Computed values

## ThCuKS3 (Cmcm)
r²SCAN+rVV10 results
volume of the unit cell (24 atoms): 586.1 Å³
volume per atom: 24.42 Å³

## Sn2PtPd (P-3m1)
optB86b-vdW results
cell volume V (4 atoms): 81.20 Å³

## MnVSe2 (Fd-3m)
DFT (r2SCAN) results
unit-cell volume (64 atoms): 1240 Å³

## Ga2AlInS6 (Cm)
DFT (LDA) results
volume of the conventional unit cell: 389.9 Å³
number of formula units Z: 2
volume per atom: 19.50 Å³

## Os2W8C9 (R-3m)
DFT (r2SCAN) results
unit cell volume (hexagonal axes, 57 atoms): 601.4 Å³
volume per atom: 10.55 Å³

## AlGaP2 (P3m1)
PBE+D3 results
volume of the unit cell: 82.53 Å³
number of formula units Z: 1
volume per atom: 20.63 Å³

## CdNa2Cl4 (Cmmm)
DFT (r2SCAN) results
unit cell volume (Z = 2): 350.0 Å³

## LiBaF3 (Pm-3m)
r²SCAN+D3 results
unit cell volume: 62.30 Å³
number of formula units Z: 1

## TiWN (P4/nmm)
DFT (r2SCAN) results
cell volume V (Z = 2): 71.64 Å³

## C17Fe5PdO16 (P-1)
r²SCAN+D3(BJ) results
volume of the unit cell: 1118 Å³
number of atoms in the cell: 78
volume per atom: 14.34 Å³

## CuPS (Pna2_1)
DFT (r2SCAN) results
cell volume: 411.4 Å³
number of atoms in the cell: 24
volume per atom: 17.14 Å³

## MoPdSi (F-43m)
DFT-PBE results
unit cell volume (12 atoms): 207.6 Å³

## ZrCuSiAs-type LaZnAsO (P4/nmm)
DFT (r2SCAN) results
cell volume: 152.3 Å³
number of atoms in the cell: 8
volume per atom: 19.03 Å³

## C7H13Cl2N (P212121)
HSE06+D3(BJ) results
conventional cell volume: 855.8 Å³
number of formula units Z: 4

## Fe2Mn4Cs3Sb6 (C2/m)
DFT (r2SCAN) results
unit cell volume (Z = 2): 939.0 Å³

## Th3P4-type Ti3N4 (I-43d)
hybrid DFT (HSE06) results
unit-cell volume (Z = 4): 251.7 Å³
volume per atom: 8.990 Å³

## zirconium orthosilicate (ZrSiO4) (C2)
PET-OMat-S (machine-learned potential) results
unit cell volume (24 atoms): 569.2 Å³

## ZrWN (Cm)
DFT-PBEsol results
volume of the unit cell (18 atoms): 242.2 Å³

## ZnNiLa2 (Amm2)
PET-OMat-S (machine-learned potential) results
cell volume (8 atoms): 203.5 Å³
volume per atom: 25.44 Å³

## BiKAs (C2/m)
r²SCAN+rVV10 results
volume of the conventional unit cell: 413.5 Å³
number of formula units Z: 4
volume per atom: 34.46 Å³

## Li2HSbS4 (P1)
MACE-MPA-0 (machine-learned potential) results
volume of the unit cell (8 atoms): 178.1 Å³
volume per atom: 22.27 Å³

## barium zinc oxide (BaZnO2) (Cmcm)
PET-OMat-S (machine-learned potential) results
cell volume V: 258.7 Å³
number of formula units Z: 4

## Ga2C (P6_3/mmc)
HISS results
volume of the unit cell: 80.30 Å³
number of formula units Z: 2
volume per atom: 13.38 Å³

## Al2GaBP4 (P3m1)
DFT (r2SCAN) results
conventional cell volume: 146.0 Å³
number of atoms in the cell: 8